First-principles data

crystal; space group; functional; remark; result
1T-MoS₂; -; optB86b-vdW; -; total magnetic moment 0.00 μB per formula unit
tetragonal Fe2B; I4/mcm; r2SCAN; -; net moment per formula unit 4.7 μB
lithium platinum boride (LiPt₃B); P6̄2m, hexagonal; r2SCAN; -; magnetic moment per formula unit 0.00 μB
α-quartz SiO₂; -; r2SCAN; -; magnetic moment 0.00 μB per formula unit
copper cobalt iodide (Cu₂CoI₄); I4̄2m, tetragonal; PBEsol; -; total spin moment 0.00 μB per formula unit
gadolinium zinc silicide (GdZnSi); P6̄m2, hexagonal; HISS; -; net moment 7.29 μB/formula unit
TiO(SeO4); Pnma; r2SCAN; -; magnetic moment per formula unit 0.00 μB
barium neptunium zirconium oxide (Ba₃NpZr₂O₉); P3̄m1, trigonal; r2SCAN; -; total magnetic moment 0.00 μB per formula unit
ScO(NO3); I4/m; r2SCAN+rVV10; -; net magnetic moment 0.00 μB per formula unit
titanium vanadium telluride (Ti₂VTe₄); P1̄, triclinic; PBEsol; -; net moment 0.00 μB/formula unit
spinel V₂AlO₄; Fd3̄m, cubic; r2SCAN; -; magnetic moment 0.00 μB per formula unit
yttrium cadmium fluoride (YCdF₅); C2/c, monoclinic; r2SCAN; -; magnetic moment per formula unit 0.00 μB
thallium zinc iodide (Tl₂ZnI₄); P2₁, monoclinic; r2SCAN+rVV10; -; net magnetic moment 0.00 μB per formula unit
TiW3C4; R3m; r2SCAN; -; net magnetic moment 0.00 μB/formula unit
GdAlO2; Pmn21; r2SCAN; the magnetic order is undecided; net moment 0.70 μB/formula unit
intermetallic CoAgCu₂; R3m, rhombohedral; r2SCAN; another spin order may be lower; magnetic moment 1.93 μB/formula unit
Ba₅Sb₂O₂; P4/mmm, tetragonal; r2SCAN; -; net moment per formula unit 0.00 μB
thallium iron iridium oxide (Tl₂FeIrO₆); R3̄, rhombohedral; r2SCAN+U; -; net moment per formula unit 0.00 μB
intermetallic LaAuAl₃; I4mm, tetragonal; r2SCAN; -; magnetic moment 0.00 μB/formula unit
yttrium manganese copper antimonide (YMnCuSb₂); I4̄m2, tetragonal; r2SCAN; not the ground state; magnetic moment 4.17 μB per formula unit
intermetallic MoCo₇; P6̄m2, hexagonal; vdW-DF-C09; another spin order may be lower; net magnetisation 6.27 μB per formula unit
platinum tin sulfide (PtSnS); P2₁3, cubic; HSE06; -; net moment 0.00 μB/formula unit
tin germanide (Sn₃Ge); C2, monoclinic; r2SCAN; -; total magnetic moment 0.00 μB per formula unit
potassium cobalt oxide (K₅Co₃O₈); I4̄, tetragonal; r2SCAN+U; the magnetic order is undecided; total magnetic moment per formula unit 6.00 μB
Na2S2O7; P-1; r2SCAN; -; total magnetic moment per formula unit 0.00 μ_B
intermetallic NbCo₆Al₅; Cmmm, orthorhombic; HSE06; other calculations of this phase find no net moment; net moment per formula unit 3.73 μB
lead manganese zirconium oxide (PbMnZrO₅); P4₂/nmc, tetragonal; r2SCAN+U+rVV10; -; net magnetic moment 0.00 μB/formula unit
InK₃Br₃Cl; Pm3̄m, cubic; r2SCAN; -; net magnetic moment 0.00 μB/formula unit
erbium cobalt germanide (Er₂CoGe₆); Cmce, orthorhombic; r2SCAN+rVV10; 4f moments left out; total magnetic moment per formula unit 0.00 μB
perovskite GaYO₃; -; r2SCAN; -; total spin moment 0.00 μB/formula unit
calcium cobalt nitride (CaCoN); P4₂/mmc, tetragonal; r2SCAN; -; total spin moment 0.00 μB per formula unit
iron antimonide (FeSb₂); I4/mcm, tetragonal; optB86b-vdW; -; total magnetic moment 0.00 μB/formula unit